r2SCAN predicts that Ge7Hf10 (space group P-31m) has a ħω_p of 2.65 eV, a square root of the mean-square Fermi velocity of 3.43 ×10⁵ m/s, a ρ0 × λ of 25.9 ×10⁻¹⁶ Ω m², a minimum plasma energy ħω_p of 1.95 eV, a maximum plasma energy ħω_p of 3.66 eV and a ρλ product along the best axis of 14.7 ×10⁻¹⁶ Ω m².

strained cells' levels (r2SCAN, without spin-orbit coupling) predicts that BaMgP2Sr (space group Cmc21) (temperature: 900, bands: hse06, carriers: electrons, doping: 19) has a conduction-band deformation potential of 3.3 eV.

r2SCAN gives Au3Pd2Y3 (space group P-62m) a V/N of 21.2 Å^3/atom.

r2SCAN predicts that CaSrZn3 (space group Cmcm) has a CIELAB lightness of 87, a CIE 1976 a* coordinate of 0.00, a b* coordinate in CIELAB colour space of 3 and a chroma (C*ab) of 3.